First-principles data

CaPd3Se4 in Pm-3n, #223 by r2SCAN => density 6.56 g cm⁻³, energy relative to competing phases 63 meV/atom, crystal binding energy relative to isolated atoms 3.87 eV per atom, density of states at the Fermi level 0.06 per eV per atom
CoCrN2 in P63mc, #186, at the lattice parameters of CoMoN2 by HSE06 => net magnetization 0.75 μ_B/atom
LaSc2Cu9 in P63/mmc, #194 by r2SCAN => worst-axis ρ_0λ 15.5 ×10⁻¹⁶ Ω m²
Bi2O2(TeO3) in Cmce, #64 by r²SCAN+rVV10 => net magnetization 0.00 μ_B/atom
GaAl3P3As in R3m, #160, at the lattice parameters of GaAl3P3Sb by HSE06 => electron effective mass 0.33 m₀
La2Se3 in P21/m, #11 by r²SCAN+rVV10 => electron effective mass along b 0.44 m₀, m_e* (12° from [001]) 0.49 m₀, electron effective mass at 12° from the normal to the bc plane 1.1 m₀
ScNbGa in P4/nmm, #129 by PBEsol+DMFT => largest long-lived d-shell local moment in the paramagnetic state 0.080 μB, maximum instantaneous local moment of a d shell 1.741 μB, mass enhancement m*/m 1.047
AgSnSe2 in R-3m, #166 by r2SCAN => interband contribution to ε_2 at 0.5 eV 0.00, interband contribution to ε_2 at 0.75 eV 0.09, interband contribution to ε_2 at 1 eV 0.60, interband contribution to ε_2 at 1.25 eV 1.6, interband contribution to ε_2 at 1.5 eV 3.9, interband contribution to ε_2 at 2 eV 20